Computed values

Formula & Space group & Case & Functional & Remark & Result & experimental value \\
\hline
ZrCuAu2 & Pmmn & - & r²SCAN & - & absolute value of the nuclear quadrupole coupling constant of copper 8.54 MHz; maximum copper nuclear quadrupole resonance (NQR) frequency 4.89 MHz & - \\
LiPdGa & P-3m1 & - & r²SCAN & - & calculated density 7.25 g/cm^3; energy above the convex hull of competing phases -13 meV per atom; atomization energy per atom 3.46 eV/atom; DOS at EF 0.29 per eV per atom & - \\
TiFeRhPt & I-4m2 & - & r²SCAN & - & net spin moment 0.76 μ_B/atom & - \\
BaCu(TeO3)2 & C2/c & - & r²SCAN & - & r.m.s. amplitude of vibration of barium parallel to the b axis at 298 K 0.141 Å; Ba c-axis RMS displacement at 298 K 0.110 Å; r.m.s. amplitude of vibration of copper parallel to the b axis at 298 K 0.099 Å; Cu c-axis RMS displacement at 298 K 0.117 Å & - \\
Sn(IO3)4 & P-1 & F-for-O substitution, 2i site at (0.27, 0.14, 0.55), in equilibrium with the host's decomposition products & r²SCAN+rVV10 with HSE06 band edges & - & defect formation energy at the valence band maximum (q = +1) -1.34 eV; defect formation energy at the valence band maximum (q = 0) 1.63 eV; defect formation energy at the valence band maximum (q = -1) 3.85 eV & - \\
Ti2VO6 & P21/c & - & r²SCAN+U & - & calculated density 4.42 g/cm^3; energy above the convex hull of competing phases 9 meV per atom & - \\
HfRhIrGa & I-4m2 & - & r²SCAN & - & principal component of the electric field gradient at the gallium site 0.70 ×10²¹ V/m²; (Vxx − Vyy)/Vzz at the Ga site 0.00; absolute value of the nuclear quadrupole coupling constant of gallium 2.90 MHz; maximum gallium nuclear quadrupole resonance (NQR) frequency 1.45 MHz & - \\
Sc2Ni & P-62m & - & r²SCAN & - & CIELAB lightness L* 72; a* 3; CIELAB b* (+ yellow, − blue) -3; CIE 1976 a,b chroma 4 & - \\
CaY2Pd & P4/mmm & - & r²SCAN & - & reflectance at a wavelength of 450 nm 51 %; reflectance at a wavelength of 550 nm 56 %; reflectance at a wavelength of 633 nm 61 %; reflectance at a wavelength of 650 nm 60 % & - \\
InGa6P7 & Imm2 & +0.8% (001) biaxial strain & GGA-PBEsol & - & atomic volume 21.0 Å³/atom & - \\
NbV2S3 & R32 & - & HSE & doubtful: it includes the strain energy of another functional's geometry & mixing enthalpy with respect to P-6m2 NbS and P-6m2 VS 33.00 meV per atom & - \\
TiV3O9 & Cc & - & r²SCAN+U & - & surface oxygen vacancy formation energy 2.34 eV & - \\
Sr2GaAl2 & C2/m & - & r²SCAN & - & plasma frequency 2.59 eV; rms Fermi velocity ⟨v_F²⟩^(1/2) 3.95 ×10⁵ m/s; ρλ 30.6 ×10⁻¹⁶ Ω m²; lowest plasma frequency ωp 1.62 eV; maximum Drude plasma frequency 3.42 eV; product of bulk resistivity and mean free path (ρ0λ) along the optimal axis 18.6 ×10⁻¹⁶ Ω m² & - \\
NaCuSnS3 & P21/m & - & HSE & - & computed direct gap Eg^dir 0.88 eV; computed E_gap with SO coupling 0.87 eV; computed min. direct gap (incl. SOC) 0.88 eV & - \\
K2LaCl5 & Pnma & - & r²SCAN+rVV10 & - & shear modulus G 13.1 GPa; Young's modulus 33.0 GPa; transverse contraction ratio 0.26; calculated density 2.99 g/cm^3; bulk modulus (K) 22.1 GPa; universal anisotropy factor AU 0.41 & density = 2.89 g/cm³ (Y2HfS5 type) \\
K3NaS2 & Ibam & - & r²SCAN+rVV10 & - & absolute value of the nuclear quadrupole coupling constant of sulfur 2.47 MHz; maximum sulfur nuclear quadrupole resonance (NQR) frequency 1.41 MHz & - \\
Zn4SeS3 & Pmn21 & - & AMSET without the carriers' screening of phonons (r²SCAN's bands fitted to HSE06's, with spin-orbit coupling) & - & AMSET hole drift mobility at T = 600 K 8 cm²/(V s); (S²σ)_max for hole doping (AMSET, T = 600 K) 9.1 μW/(cm K²); AMSET thermopower at 600 K for 10¹⁹ cm⁻³ hole doping 425 uV/K; p-type zT_max at 600 K for an assumed κ_lat 0.33; AMSET hole mobility along the second-best axis at 600 K 8 cm²/(V s); intrinsic hole–polar-phonon scattering rate at 600 K 196.0 per ps & - \\
Fe5Rh & Cmmm & - & r²SCAN & - & magnetization 2.34 T; P(EF) -53 % & - \\
MnNiCu2 & I4/mmm & - & r²SCAN & - & number of 3d electrons per manganese atom in filled states 5.7; band center ε_3d − EF of occupied Mn states -2.90 eV; number of 3d electrons per nickel atom in filled states 9.0; band center ε_3d − EF of occupied Ni states -1.73 eV; number of 3d electrons per copper atom in filled states 9.7; band center ε_3d − EF of occupied Cu states -3.17 eV & - \\
Mg4CuGa & I422 & - & HSE12 & - & DOS near EF (about ±0.2 eV) 0.339 states/eV per atom & - \\
MgMoMn2B4 & Pmmm & - & OFR2 & - & DOS near EF (about ±0.2 eV) 0.488 states/eV per atom & - \\
Sr4CaO5 & R-3m & neutral O vacancy, O-rich chemical potentials & r²SCAN & - & formation energy E_f 6.94 eV & - \\
BiScS3 & P21/m & Bi-on-Sc antisite, at the allowed chemical potentials that minimize its formation energy & r²SCAN+rVV10 with HSE06 band edges & further charges may be stable & defect formation energy at the valence band maximum (q = +1) 0.22 eV; defect formation energy at the valence band maximum (q = 0) 0.24 eV & - \\
Ag4HgGe2S7 & Cc & - & r²SCAN shifted to the HSE06 gap & - & computed absorption onset relative to the band gap 0.09 eV; E_onset (direct absorption, α = 10/μm) 2.61 eV; absorption coefficient at 589 nm from direct transitions 5.0 per μm; ideal solar conversion efficiency of a 0.5 micron thick PV cell without phonon-assisted absorption 26.4 % & - \\
MoNi2Al & P4/mmm & - & HSE & - & min. optical phonon freq. at Γ (imag. as negative) 156.5 cm⁻¹ & - \\
Ba2ThPoO6 & R-3 & - & r²SCAN & - & number of 6p electrons per polonium atom in filled states 1.7; mean energy of the filled polonium 6p states measured from the valence band edge -4.98 eV; number of 2p electrons per oxygen atom in filled states 5.0; mean energy of the filled oxygen 2p states measured from the valence band edge -2.70 eV & - \\
NiPt5 & P4/mmm & - & r²SCAN & - & Ni magnetic moment 1.09 μB & - \\
Ti2Ni2Cu & P4/mbm & - & r²SCAN & - & ε2^inter(0.5 eV) 68; ε2^inter(0.75 eV) 46; ε2^inter(1 eV) 35; ε2^inter(1.25 eV) 25; ε2^inter(1.5 eV) 22; ε2^inter(2 eV) 26 & - \\
Tl2SrTiS4 & P21212 & - & HSE06, on the structure from r²SCAN+rVV10, of the electrons alone, at long wavelengths & - & index of refraction calculated with HSE06 2.491; birefringence Δn calculated with HSE06 0.037 & - \\
LaAgAu4 & F-43m & - & r²SCAN & - & La 5d partial density of states at the Fermi level per eV per La atom 1.09; La 4f partial density of states at the Fermi level per eV per La atom 0.11; Ag 4d partial density of states at the Fermi level per eV per Ag atom 0.014; Au 5d partial density of states at the Fermi level per eV per Au atom 0.15 & - \\
C10H7Br5O & P-1 & - & r²SCAN & - & band gap Eg neglecting spin-orbit coupling (r2SCAN) 3.45 eV & - \\
Pu2VCl8 & C2/m & - & r²SCAN+U+rVV10 & - & principal component of the electric field gradient at the vanadium site 0.80 ×10²¹ V/m²; (Vxx − Vyy)/Vzz at the V site 0.21; absolute value of the nuclear quadrupole coupling constant of vanadium 1.01 MHz; maximum vanadium nuclear quadrupole resonance (NQR) frequency 0.215 MHz & - \\